Calculated properties

Compound	Space group	System	Functional	Remark	Result
ordered ZnTe0.2Se0.8	R3m, No. 160	-	r²SCAN + spin-orbit coupling	The undoped crystal's own electrons and holes change the coefficient by 10 μV/K or more up to 10¹⁸ per cm³ at 900 K, and the second set's often at heavier doping and lower temperature too. Those values hang on the gap, and on giving electrons and holes the same relaxation time. r2SCAN usually makes a gap too narrow. HSE06 gives these bands a gap of 1.17 eV	undoped conductivity over relaxation time (600 K) 0.0026 ×10¹⁸ per Ω m s; undoped conductivity over relaxation time (900 K) 0.043 ×10¹⁸ per Ω m s
ordered Ta3Al0.5Ga0.5	C2/m, No. 12	2 + 2 superlattice	GGA-PBEsol	-	volume 17.0 Å³ per atom
CaYCo4	F-43m	-	r²SCAN	-	theoretical band gap 0.00 eV
Cs1 Ge1 Se3 Y1	P2_1/m, No. 11	-	r²SCAN+rVV10	-	mean electron mass 0.44 electron masses
Co1 Ge1 Pd1	Cmcm, No. 63	double counting: fixed, bands: pbesol, kelvin: 600	PBEsol+DMFT at 600 K with a fixed double counting, paramagnetic	-	paramagnet's gap by DMFT 0.0 eV; mass enhancement by DMFT 2.09; electronic heat capacity coefficient γ by DMFT, per formula unit 19.3 mJ/(mol K²); paramagnet's largest lasting local moment along one axis by DMFT 0.60 μB; largest instantaneous local moment along one axis by DMFT 1.47 μB
Bi1 La1 Se3	Cmcm, No. 63	-	HSE06	-	theoretical band gap 1.34 eV
amorphous 35.1Ta2O5–35.1GeO2–29.7TiO2 (mol%)	-	-	r²SCAN+rVV10	a learned potential made the glass	electronic dielectric constant 4.15; static dielectric constant 17.1
F5 K1 Ni1	Pna2_1, No. 33	-	r²SCAN	-	energy of formation -2.19 eV per atom
As1 K1 Sn1	P6_3mc, No. 186	at 600 K	r²SCAN+rVV10	-	frequency below which heat is carried (50%) 44 cm-1; frequency below which heat is carried (90%) 80 cm-1
Ge3 S6 Sb2	R3m, No. 160	-	vdW-DF2	doubtful: it includes the strain energy of another functional's geometry	energy of formation -0.27 eV per atom
Al1 As1 In1 Sb1	Pmm2, No. 25	+1.2% uniaxial strain along [010]	r²SCAN	-	longest distance from As to its first shell of neighbours 2.668 Å; mean transverse strain -0.328 %
VRh6Ir	P4/mmm	-	r²SCAN	-	volume 13.7 Å³ per atom
amorphous 63SnO2–37ZnO (mol%)	-	-	r²SCAN+rVV10	a learned potential made the glass	density 6.304 g/cm³; Young's modulus 117.119 GPa; mean coordination of the cations 5.355; mean bond length 2.049 Å; formation energy -1.707 eV/atom
Si(100)–ReSi interface, with interfacial Mg	-	-	r²SCAN with HSE06 band edges	this method failed its lab check	electron barrier 0.56 eV; hole barrier 0.56 eV
Ca1 Mg8 Zn4	I4/mmm, No. 139	-	r²SCAN	-	interband ε2 (0.5 eV) 145; interband ε2 (0.75 eV) 66; interband ε2 (1 eV) 54; interband ε2 (1.25 eV) 44; interband ε2 (1.5 eV) 34; interband ε2 (2 eV) 19
Mn2 Mo2 Ru4 Sb1 Ti1 Zn2(001) surface	I4/mmm, No. 139	-	r²SCAN	-	surface energy 2.03 J/m²
H-phase Ti2CS	-	-	r²SCAN	-	mean Bader charge (Ti) 1.66 e; mean Bader charge (C) -2.03 e; mean Bader charge (S) -1.29 e
a-Si33.33O66.67	-	As-on-Si substitution, mean over sites	HSE06	this method missed its lab check; a learned potential made the glass; HSE06 spreads holes too much in silica	vertical level above valence band (charge +1 to 0) 6.53 eV; vertical level below conduction band (charge +1 to 0) 0.97 eV; vertical level above valence band (charge 0 to +1) 1.14 eV; vertical level below conduction band (charge 0 to +1) 6.35 eV; vertical level above valence band (charge 0 to -1) 5.93 eV; vertical level below conduction band (charge 0 to -1) 1.56 eV
CsAgP2O6	P21/c	-	r²SCAN	-	energy of formation -2.08 eV per atom
CsCl-type HfCo	-	double counting: fixed, bands: pbesol, kelvin: 600	PBEsol+DMFT at 600 K with a fixed double counting	-	magnetic ions' share of the states at the poorer edge of the gap by DMFT, taken as 0 if there is no gap or a wide band sets it 0.00 %
C7H5NO5	P-1, No. 2	-0.75% biaxial strain in the (001) plane	HSE06+D3	-	theoretical band gap 3.58 eV
Au1 La1 Sb1	P6_3/mmc, No. 194	-	r²SCAN + spin-orbit coupling	The undoped crystal's own electrons and holes change the coefficient by 10 μV/K or more up to 10²⁰ per cm³ at 300 K, up to 10²⁰ at 600 K and up to 10²⁰ at 900 K, and the second set's often at heavier doping and lower temperature too. Those values, of which some even have their sign reversed, hang on the overlap, and on giving electrons and holes the same relaxation time. r2SCAN can close a real gap	undoped Seebeck coefficient (c, 300 K) 34 μV/K
Cr1 Mo3	Immm, No. 71	-1% biaxial strain in the (001) plane	r²SCAN+rVV10	-	theoretical band gap 0.00 eV
Sb2 Ti5 V1	P-4m2, No. 115	-	r²SCAN	-	states at the Fermi level 1.06 per eV per atom